Computed values

Q: What does r²SCAN give for Pd3Cu2Au6 (P-1, triclinic)?
A: The cell volume V (Z = 1) is 173.5 Å³ and the volume per atom is 15.77 Å³.

Q: What does PBEsol+D3(BJ)-ATM give for VZnGa (P6_3/mmc, hexagonal)?
A: The cell volume V (Z = 2) is 80.16 Å³.

Task: estimate the GGA-PBEsol result for Cs2NaAlF6 (Fm-3m).
Answer: cell volume V 630.1 Å³ and number of atoms in the cell 40

Q: What does optB88-vdW give for TaTi2WMo2 (P4/mmm, tetragonal)?
A: The cell volume V (Z = 1) is 97.47 Å³ and the volume per atom is 16.25 Å³.

Q: What does MACE-MPA-0 (machine-learned potential) give for Cd3Al3Sb3S2O (Cm)?
A: The cell volume V (24 atoms) is 622.5 Å³.

Task: estimate the GGA-PBE result for perovskite KMgF3 (Pm-3m).
Answer: cell volume V 66.45 Å³, number of atoms in the cell 5 and volume per atom 13.29 Å³

Q: What does r²SCAN give for BaZnAl3 (I4mm, tetragonal)?
A: The cell volume V is 227.1 Å³, the number of atoms in the cell is 10 and the volume per atom is 22.71 Å³.

Task: estimate the GGA-PBEsol result for ScGaInBN4 (Pm).
Answer: cell volume V (8 atoms) 91.52 Å³ and volume per atom 11.44 Å³

Task: estimate the B3PW91 result for KRuS3 (R-3m, rhombohedral).
Answer: cell volume V (hexagonal axes) 709.6 Å³ and number of formula units Z 6

Task: estimate the GGA-PBEsol result for W2Mo (I4/mmm).
Answer: cell volume V (6 atoms) 93.62 Å³ and volume per atom 15.60 Å³

Task: estimate the r²SCAN result for beta-InCl (Cmcm, orthorhombic).
Answer: cell volume V 236.0 Å³ and number of atoms in the cell 8

Q: What does rev-vdW-DF2 give for Ni2AsI (R3m, rhombohedral)?
A: The cell volume V (hexagonal axes) is 240.1 Å³ and the number of atoms in the cell is 12.

Task: estimate the r²SCAN+rVV10 result for B3ON2F (Cm, monoclinic).
Answer: cell volume V 137.5 Å³ and number of atoms in the cell 14

Q: What does DFT-LDA give for WMo3Te8 (P-6m2, hexagonal)?
A: The cell volume V is 293.5 Å³ and the number of formula units Z is 1.

Task: estimate the SCAN result for half-Heusler TiIrAs (F-43m, cubic).
Answer: cell volume V (Z = 4) 200.6 Å³

Task: estimate the GGA-PBEsol result for Rh2BeH2 (I4/mmm, tetragonal).
Answer: cell volume V (10 atoms) 78.60 Å³

Task: estimate the r²SCAN+rVV10 result for MnCo4Ga3 (R-3m, rhombohedral).
Answer: cell volume V (hexagonal axes, 24 atoms) 276.3 Å³

Task: estimate the r²SCAN+rVV10 result for SrSnCl4 (I-4m2, tetragonal).
Answer: cell volume V (Z = 2) 411.1 Å³

Task: estimate the GGA-PBEsol result for CrAg4 (P-1, triclinic).
Answer: cell volume V 81.92 Å³ and number of formula units Z 1

Q: What does PET-OMat-S (machine-learned potential) give for TiRuPtSi2 (I-4m2, tetragonal)?
A: The cell volume V (10 atoms) is 153.6 Å³.

Task: estimate the CHGNet 0.3.0 (machine-learned potential) result for BaRhO6I (P312).
Answer: cell volume V (9 atoms) 143.3 Å³

Q: What does DFT-LDA give for P (Cmme) (remark: doubtful: it relaxed to a cell whose proportions differ from the given one's by over 8%)?
A: The cell volume V is 64.99 Å³ and the number of atoms in the cell is 4.

Q: What does r²SCAN give for TaNb4Ga3 (I4/mcm, tetragonal)?
A: The cell volume V is 538.2 Å³ and the number of formula units Z is 4.

Q: What does SCAN+rVV10 give for Pb8S3Se4Te (P4/mmm, tetragonal)?
A: The cell volume V is 456.6 Å³ and the number of atoms in the cell is 16.